With vdW-DF-C09, we obtain for Al₂AgV (110) in P4/mmm, #123 (7.8 Å film) a D(E) averaged from about 0.2 eV below to about 0.2 eV above EF of 0.581 states/eV per atom. Calculations on the interface of Ca₀.₅Sr₀.₅TiO₃ with KTaO₃ on AgNbO₃(001) with a dielectric-dependent hybrid with spin–orbit coupling (remark: this method failed a lab check: barrier for electrons) yield a conduction-band edge of KTaO3 above that of Ca0.5Sr0.5TiO3 of -0.236 eV. Calculations on RuV₂Ti in Immm, #71 with r2SCAN yield an Im ε_inter at ħω = 3 eV of 25 and an Im ε_inter at ħω = 5 eV of 12. Calculations on BaAu6Al2Sn2 in P-1 with r2SCAN yield a D(EF) with spin-orbit interaction of 0.33 per eV per atom.